Computed values

Within HSE06 with spin–orbit coupling, n-type conduction in ZnSnTeO6 [P321, No. 150] is found to have a S (900 K, doping 1e+18 cm⁻³) of -472 μV K⁻¹, a S (900 K, doping 1e+19 cm⁻³) of -277 μV K⁻¹ and a S (900 K, doping 1e+20 cm⁻³) of -111 μV K⁻¹. YLuO3 [R32, No. 155] was studied in DFT-r2SCAN, where its lowest optical-branch frequency at the BZ center (negative for an imaginary mode) equals 133.2 1/cm, its mean phonon thermal conductivity κ_ph at a temperature of 300 K equals 10.68 W/(m·K), its κ_ph(300 K) perpendicular to the c axis equals 10.93 W/(m·K), its c-axis κ_lat at 300 K equals 10.17 W/(m·K) and its isotopically pure lattice thermal conductivity κ_pure at 300 K, averaged over x, y and z equals 10.68 W/(m·K). Zr6AlTe2 [P-62m, No. 189] was studied in DFT-r2SCAN, where its bulk modulus K equals 113 GPa. Sc6NiRh5 [Immm, No. 71] was studied in DFT-r2SCAN, where its reflection dip wavelength λ_dip equals 440 nm and its reflectivity at the dip wavelength equals 28 %. BiPdSbO6 [P312, No. 149] was studied in DFT-r2SCAN, where its frequency of the highest polar LO mode equals 649 1/cm. C2H3N3OS [P-1, No. 2] was studied in r2SCAN+rVV10, where its formation energy equals -0.23 eV per atom. Within r2SCAN with spin–orbit coupling, C18H10Cl2N2 [P2_1/c, No. 14] is found to have a spin-splitting energy ΔE (VB) of 0.00 meV, a k-linear spin-splitting coefficient of the valence band of 0.00 eV Å, a conduction-band spin splitting of 0.00 meV and a spin-splitting parameter α of the conduction band of 0.00 eV Å. Within DFT-r2SCAN, ordered CuGaSe1.5S0.5 [C2, No. 5] is found to have an electric field gradient V_zz at Cu of -1.48 ×10²¹ V/m², a quadrupole asymmetry parameter for copper of 0.74, a magnitude of e²qQ/h at the Cu site of 7.86 MHz, a highest pure quadrupole resonance frequency of copper of 4.27 MHz, an electric field gradient V_zz at Ga of -0.43 ×10²¹ V/m² and a quadrupole asymmetry parameter for gallium of 0.69. TiCuGa [Imma, No. 74] was studied in DFT-r2SCAN, where its worst-axis resistivity scaling figure of merit ρ_0 × λ equals 15.6 ×10⁻¹⁶ Ω m² and its degree of spin polarization of the current equals -9 %. Within r2SCAN+rVV10 with HSE06 band edges, an aluminum atom occupying a titanium lattice site in Li3TlTiS4 [P-43m, No. 215] (optimal growth conditions for forming the defect) (remark: further charges may be stable) is found to have a formation energy with the Fermi level at midgap of 0.28 eV. Within DFT-r2SCAN, Sc2Cu3Ag [P4mm, No. 99] is found to have an electric field gradient V_zz at Ag of -3.23 ×10²¹ V/m² and a quadrupole asymmetry parameter for silver of 0.00. Within r2SCAN+U, NiP3O9 [Pccn, No. 56] is found to have a formation energy of -2.09 eV per atom. Ce2Tc2Si2C [C2/m, No. 12] was studied in DFT-r2SCAN, where its electric field gradient V_zz at Tc equals -2.32 ×10²¹ V/m², its quadrupole asymmetry parameter for technetium equals 0.27, its magnitude of e²qQ/h at the Tc site equals 7.22 MHz, its highest pure quadrupole resonance frequency of technetium equals 1.20 MHz, its electric field gradient V_zz at Si equals 4.02 ×10²¹ V/m² and its quadrupole asymmetry parameter for silicon equals 0.64. Within r2SCAN+SOC, ordered LaTe0.5S0.5 [R3m, No. 160] (remark: doubtful: it includes the strain energy of another functional's geometry) is found to have a formation energy of -2.12 eV per atom. Within DFT-HSE06, the (0001) surface of TeSe2 [R-3m] (ending in Se over Te, from the bulk band edges) is found to have a surface electron affinity (EA) of 5.28 eV. CdVO3Cl [Pnma, No. 62] was studied in DFT-r2SCAN, where its elastic constant C11 equals 42.7 GPa, its elastic constant C12 equals 24.8 GPa, its elastic constant C13 equals 33.0 GPa, its elastic constant C22 equals 160 GPa, its elastic constant C23 equals 54.1 GPa and its elastic constant C33 equals 79.4 GPa. Ta6WRu5 [Immm, No. 71] was studied in DFT-r2SCAN, where its ⟨ε_2^inter⟩ (800–2500 nm) equals 37. C13H10N4 [Cc, No. 9] was studied in r2SCAN+rVV10, where its C 2p electron count per atom (filled states) equals 2.7, its barycentre of the filled part of the C 2p band referenced to the valence band edge E_v equals -5.41 eV, its H 1s electron count per atom (filled states) equals 0.7, its barycentre of the filled part of the H 1s band referenced to the valence band edge E_v equals -6.07 eV, its N 2p electron count per atom (filled states) equals 3.2 and its barycentre of the filled part of the N 2p band referenced to the valence band edge E_v equals -4.54 eV. SrLa2Cu6 [P6/mmm, No. 191] was studied in r2SCAN+SOC, where its DOS within ~0.2 eV of E_F equals 0.625 states/eV per atom. Within r2SCAN with HSE06 band edges, In on Si(110) is found to have an n-type barrier height of 0.713 eV and a p-type barrier height of 0.406 eV. Experiment gives In on Si a Schottky barrier for electrons of 0.66 eV (n-type Si, electrochemically deposited polycrystalline metal, I-V). Within r2SCAN+rVV10, La3CuSiSe7 [P63] is found to have a Se 4p electron count per atom (filled states) of 4.6 and a barycentre of the filled part of the Se 4p band referenced to the valence band edge E_v of -2.37 eV. Within r2SCAN with spin–orbit coupling, valence-band holes in Cd2UO5 [C2/c, No. 15] is found to have a (PF/τ)_max (300 K) of 8.7 ×10¹⁰ W/(m K² s), a (PF/τ)_max (600 K) of 10 ×10¹⁰ W/(m K² s) and a (PF/τ)_max (900 K) of 11 ×10¹⁰ W/(m K² s). ScPd3 on InGaP2(001) was studied in r2SCAN with HSE06 band edges (remark: this method failed its lab check), where its n-type barrier height equals 0.43 eV and its p-type barrier height equals 1.30 eV. Cd3AsIBr2 [Pm, No. 6] was studied in r2SCAN+rVV10, where its computed smallest direct band-gap energy E_g,dir equals 1.24 eV and its computed fundamental gap including spin–orbit effects equals 1.24 eV.